Calculated properties

| formula | symmetry | system | functional | remark | result |
|---|---|---|---|---|---|
| Y4Te2SeS4 | C2/m | electrons | HSE06 with spin–orbit coupling | - | S (900 K, doping 1e+18 cm⁻³) -725 uV/K; S (900 K, doping 1e+19 cm⁻³) -527 uV/K; S (900 K, doping 1e+20 cm⁻³) -329 uV/K; S (900 K, doping 1e+21 cm⁻³) -129 uV/K |
| Nb-Cu-Ag compound Nb6CuAg3 | Amm2 | - | HSE06 | - | V/N 17.2 Å³/atom |
| ordered Cd0.5Zn0.5Te0.5Se0.5 | I2_12_12_1 | holes | HSE06 with spin–orbit coupling | - | largest ratio of power factor to scattering time at 300 K 5.6 ×10¹⁰ W/(m K² s); largest ratio of power factor to scattering time at 600 K 18 ×10¹⁰ W/(m K² s); largest ratio of power factor to scattering time at 900 K 36 ×10¹⁰ W/(m K² s) |
| vertical MoTe2/MoO3 heterostructure of monolayers | - | - | r2SCAN+rVV10 | unreliable, as it has next to no gap | interface binding energy 14.15 meV/Å² |